Simulation summary

r2SCAN run on Lu3SbO7 (Cmcm, No. 63) finished: unit cell volume (44 atoms) = 559.2 Å³
PBEsol run on Zn2SnGeAsSb3 (P1, No. 1) finished: unit cell volume = 224.4 Å³, number of formula units Z = 1
r2SCAN run on Tl2VF6 (I4/mmm, No. 139) finished: unit cell volume = 309.4 Å³, number of formula units Z = 2
vdW-DF-C09 run on ScBiSb2Se2Te4 (Pm) finished: unit cell volume (Z = 1) = 297.8 Å³, volume per atom = 29.78 Å³
r2SCAN run on NbMn2 (Fd-3m, No. 227) finished: unit cell volume (24 atoms) = 352.6 Å³
PBEsol run on LaTc2Ga2B (P4/mmm, No. 123) finished: unit cell volume = 99.48 Å³, number of atoms in the cell = 6
r2SCAN run on K2Sc3Zr6O4N8 (Cm, No. 8) finished: unit cell volume = 631.1 Å³, number of formula units Z = 2
LDA+SOC run on KNaMg2P2 (P4mm) finished: unit cell volume (6 atoms) = 132.4 Å³
PBEsol run on Si3As4 (P63/m, No. 176) finished: unit cell volume = 342.5 Å³, number of atoms in the cell = 14, volume per atom = 24.46 Å³
r2SCAN run on Y2RhPt9 (P4/mmm, No. 123) finished: unit cell volume = 198.2 Å³, number of atoms in the cell = 12
r2SCAN run on GaBN2 (R3m, No. 160) finished: unit cell volume (hexagonal axes) = 103.7 Å³, number of formula units Z = 3, volume per atom = 8.640 Å³
HSE06 run on Cs2AgAuTe2 (P-6m2) finished: unit cell volume (Z = 1) = 224.3 Å³, volume per atom = 37.38 Å³
LDA run on CsKBrI (R3m, No. 160) finished: unit cell volume (hexagonal axes, 12 atoms) = 484.6 Å³
PBEsol run on CaMg2P2O8 (P-3, No. 147) finished: unit cell volume = 174.3 Å³, number of atoms in the cell = 13
PBE run on ordered Al0.5Ga0.5Sb (P3m1, No. 156) finished: unit cell volume = 120.5 Å³, number of atoms in the cell = 4, volume per atom = 30.12 Å³
PBE run on FeMn3 (Pm-3m, No. 221) (remark: doubtful) finished: unit cell volume (Z = 1) = 42.35 Å³
HSE06 run on LuAg2 (P6/mmm, No. 191) finished: unit cell volume = 64.39 Å³, number of atoms in the cell = 3
r2SCAN+rVV10 run on Cs5CuO2Se (P4/mmm, No. 123) finished: unit cell volume (9 atoms) = 316.6 Å³, volume per atom = 35.18 Å³
r2SCAN run on ordered Ge0.875Si0.125O2 (Pmmm, No. 47) finished: unit cell volume (24 atoms) = 218.6 Å³, volume per atom = 9.110 Å³
r2SCAN run on RhIr8 (I4/mmm, No. 139) finished: unit cell volume (18 atoms) = 254.5 Å³
r2SCAN+rVV10 run on TlCoS2 (R-3m) finished: unit cell volume (hexagonal axes, 12 atoms) = 220.2 Å³
PBEsol run on In3Al2Ga2Sb2As5 (Cm, No. 8) finished: unit cell volume = 743.6 Å³, number of formula units Z = 2
PBEsol run on Na4MnN2S (P4/mmm, No. 123) finished: unit cell volume (8 atoms) = 121.2 Å³, volume per atom = 15.15 Å³
r2SCAN run on Co3AlSi5 (C2/c, No. 15) finished: unit cell volume = 463.0 Å³, number of formula units Z = 4
SevenNet-l3i5 (machine-learned potential) run on Hf3TiN4 (Pm-3m) finished: unit cell volume = 89.98 Å³, number of atoms in the cell = 8
PBEsol run on Be2ZnHgS4 (P-42m, No. 111) finished: unit cell volume (8 atoms) = 142.7 Å³
r2SCAN+D3(BJ) run on Zn3InAlS6 (R3m) finished: unit cell volume (hexagonal axes, Z = 3) = 661.3 Å³
BEEF-vdW run on Fe4O5 (Cmcm, No. 63) finished: unit cell volume (36 atoms) = 364.7 Å³
r2SCAN run on Ti5Co8Rh2In5 (I4/m, No. 87) finished: unit cell volume = 575.6 Å³, number of atoms in the cell = 40, volume per atom = 14.39 Å³
rev-vdW-DF2 run on Cs3K2LiBi2 (R-3m) finished: unit cell volume (hexagonal axes) = 1076 Å³, number of atoms in the cell = 24
r2SCAN run on Ti4In2ON (P-3m1, No. 164) finished: unit cell volume = 114.2 Å³, number of atoms in the cell = 8
r2SCAN run on Sr2Rh2Zn15 (R-3m, No. 166) finished: unit cell volume (hexagonal axes) = 929.7 Å³, number of formula units Z = 3